Calculated properties

Calculations on Y5Cu2Bi (space group I4/mcm, no. 140) with the Boltzmann equation for a metal (r2SCAN, scaled by Ziman's formula, with PBEsol's spin-orbit correction) yield a phonon-limited resistivity at 77 K from the Ziman formula (r2SCAN, including any spin-orbit correction) of 32.75 micro-ohm cm.